## Pd3Ru2PtSi3 in Amm2
DFT (PBEsol) results
conventional cell volume (18 atoms): 250.7 Å³
volume per atom: 13.93 Å³

## InTi2(PO4)3 in R-3c
r2SCAN+U results
unit-cell volume (hexagonal axes): 1428 Å³
number of formula units Z: 6

## Cu6AsPO8 in P23
vdW-DF results
conventional cell volume: 194.9 Å³
number of formula units Z: 1

## Mg2GaIn3O8 in R3m
hybrid DFT (HSE06) results
cell volume V (hexagonal axes, 42 atoms): 504.6 Å³
volume per atom: 12.01 Å³

## TiSi3O8 in C2/m
LAK results
conventional cell volume: 204.6 Å³
number of atoms in the cell: 24
volume per atom: 8.524 Å³

## Li16Ta2N8O in R-3
MACE-MPA-0 (machine-learned potential) results
volume of the conventional unit cell (hexagonal axes, 81 atoms): 802.2 Å³

## V3GaC in Cmcm
TM results
remark: doubtful: the cell isn't fully relaxed
conventional cell volume: 239.5 Å³
number of formula units Z: 4

## CaLaSiI3 in P-3m1
DFT (r2SCAN) results
unit cell volume (12 atoms): 440.8 Å³
volume per atom: 36.73 Å³

## MnPd2F6 in Cmmm
r2SCAN+U results
unit cell volume (36 atoms): 495.4 Å³

## LaZnSn2 in P4/nmm
HISS results
unit cell volume: 205.9 Å³
number of atoms in the cell: 8

## CdZn2O3 in Cm
SevenNet-0 (machine-learned potential) results
unit cell volume: 333.0 Å³
number of formula units Z: 4

## Rh4PdSi2 in R-3m
DFT (PBEsol) results
cell volume V (hexagonal axes, Z = 3): 291.3 Å³
volume per atom: 13.87 Å³

## LaAuZnP2 in P3m1
SCAN+rVV10 results
volume of the conventional unit cell (Z = 1): 101.9 Å³
volume per atom: 20.38 Å³

## Al2Sn2Se3S in Fmm2
DFT (r2SCAN) results
unit-cell volume: 824.6 Å³
number of formula units Z: 4

## Sc5Mg2Ni2Au in P4/mbm
DFT (r2SCAN) results
volume of the unit cell: 401.2 Å³
number of atoms in the cell: 20
volume per atom: 20.06 Å³

## cinnabar (HgS) in P3121
HSE06+D3 results
unit cell volume (Z = 3): 138.2 Å³